Calculations on Si7Se4S10 [Ibam] with hybrid DFT (HSE06) yield a calculated E_g (direct) of 3.15 eV and a calculated band gap with SOC of 3.11 eV.